Calculated properties

Crystal; Space group; Case; Theory; Remark; Result; experimental value
antifluorite K₂O; -; -; DFT-r2SCAN; -; "ΔE_hull 0.0 meV/atom; cohesive energy 2.68 eV atom⁻¹; ρ 2.43 g/cm3"; cohesive energy 789 kJ/mol (atomization enthalpy from thermochemical formation enthalpies), density 2.32 g/cm³ (CaF2 type)
sodium aluminum gallium sulfide (Na₂AlGaS₄); #121; -; WC; without LO-TO splitting; maximum zone-center phonon frequency (no LO-TO splitting) 454 cm^-1; -
Nb₂IrZn intermetallic; #123; -; MS2; -; "average DOS within approximately ±0.2 eV of the Fermi level 0.761 states/eV per atom; Fermi-surface average of v_F 4.560 10⁵ m/s"; -
Sc4Ir3Pd; P4/mmm; -; DFT-r2SCAN; -; "elastic constant C11 243 GPa; elastic constant C12 103 GPa; elastic constant C13 153 GPa; elastic constant C33 180 GPa; elastic constant C44 74.7 GPa; elastic constant C66 51.3 GPa"; -
indium telluride (InTe); #225; -; r2SCAN+rVV10; -; total magnetic moment per atom 0.0 μB per atom; -
W₂S₂SeTe; #156; -3% biaxial strain in the (0001) plane; rev-vdW-DF2; -; cell volume per atom 19 Å³/atom; -
amorphous Ta58Pb31Al11 oxide; -; -; r2SCAN+rVV10; a learned potential made the glass; mass density 7.59 g/cm3; -
yttrium nickel phosphide (YNi₂P₂); #129; on the lattice of YIr2P2; PBEsol+DMFT; -; "long-time d-shell moment in the paramagnet (maximum over sites) 0.092 Bohr magnetons; instantaneous d-shell moment (maximum over sites) 1.007 Bohr magnetons; quasiparticle mass renormalization 1.276"; -
WRu₃ intermetallic; #25; -; DFT-HSE06; -; theoretical VBM–CBM gap 0.0 eV; -
monolayer α-In2Se3 (octahedral In down) on ZrSiTe; -; -; r2SCAN+rVV10; -; "unrelaxed work of separation W_sep 0.256 J/m²; interlayer distance 3.511 Å; contact work function 4.922 eV; change in vacuum level upon adsorption of the 2D material -0.938 eV"; -
In0.25Al0.0625Ga0.6875As/In0.375Ga0.625P on GaAs(001); -; -; HSE06 + SOC; -; "E_c(second layer) - E_c(first layer) 0.399 eV; E_v(first layer) - E_v(second layer) 0.498 eV; theoretical E_g(first layer) 1.05 eV; theoretical E_g(second layer) 1.95 eV"; -
RaSi₆ON₈; #44; -; r2SCAN shifted to the HSE06 gap; -; "long-wavelength refractive index 1.96; electronic dielectric constant 3.83; index of refraction n for 589 nm light 1.99; static electronic birefringence 0.014; Δn(589 nm) 0.014; Abbe coefficient 48"; -
Mo2SeS3; P3m1; Se vacancy, in the growth that favours it most; r2SCAN+rVV10 with HSE06 band edges; -; "defect formation energy of the 0 charge state for E_F at the valence band edge 1.48 eV; defect formation energy of the -1 charge state for E_F at the valence band edge 2.52 eV; defect formation energy of the -2 charge state for E_F at the valence band edge 4.02 eV"; -
lanthanum zinc germanide (La₃Zn₂Ge₄); #12; -; DFT-r2SCAN; -; "elastic constant C44 59.4 GPa; elastic constant C55 46.1 GPa; elastic constant C66 56.6 GPa; elastic constant C15 -14.4 GPa; elastic constant C25 1.3 GPa; elastic constant C35 -7.5 GPa"; -
Bi₂ScO₄F; #123; -; r2SCAN shifted to the HSE06 gap; -; "theoretical excess of the optical onset over the energy gap 0.15 eV; direct optical absorption onset E_onset at 10 μm⁻¹ 4.68 eV; direct absorption coefficient at 589 nm 0.00 per μm; ideal PCE at 0.5 μm absorber thickness (direct transitions only) 7.1 %"; -
Y₃Zn₂Ga₄ intermetallic; #12; -; DFT-r2SCAN; -; cell volume per atom 20 Å³/atom; -
Mg2PdO4; Cmmm; at 600 K; DFT-r2SCAN; -; "lattice thermal conductivity (κ_l) along [100] 7.1 W m⁻¹ K⁻¹; lattice thermal conductivity along the b axis 5.8 W m⁻¹ K⁻¹; lattice part of the thermal conductivity along c 22 W m⁻¹ K⁻¹"; -
magnesium titanium nitride (MgTiN₂); #166; -; r2SCAN with independent particles and HSE06's gap, at long wavelengths; -; "long-wavelength birefringence in the independent-particle approximation 0.417; long-wavelength refractive index (IPA) 2.95"; -
potassium calcium tantalum oxide (K₂CaTa₂O₇); #139; -; r2SCAN + SOC; -; "spin splitting of the valence band 0.00 meV; VB spin-splitting coefficient α 0.00 eV Å; spin splitting of the conduction band 0.00 meV; SOC-induced spin-splitting parameter α (conduction band) 0.00 eV Å"; -
Mg2Hf2Sc; I4/mmm; -; PET-OMat-S (machine-learned potential); -; ΔH_f 0.1 eV atom⁻¹; -
ordered InSe₀.₇₅S₀.₂₅ (010); #31; terminated by 2 In over 2 Se, from the bulk band edges; DFT-HSE06; -; valence band maximum below the vacuum level 5.2 eV; -
Ca5Pt2Ag; I4/mcm; -; DFT-r2SCAN; -; "silver electric field gradient (V_zz) -3.97 ×10²¹ V/m²; (V_xx − V_yy)/V_zz at the Ag site 0.00"; -
barium niobium oxide (Ba₄Nb₁₄O₂₃); #65; Ba_Nb + Nb_Ba antisite pair, charge: 0; DFT-r2SCAN; ends as another defect, in which an exchanged atom lies far from the site that it was given; formation energy of a close antisite pair 7.52 eV; -
GdLu3S6; P21/m; at 600 K; DFT-r2SCAN; -; "frequency at which the normalised accumulated lattice thermal conductivity reaches 50% 44 cm^-1; frequency at which the normalised accumulated lattice thermal conductivity reaches 90% 100 cm^-1"; -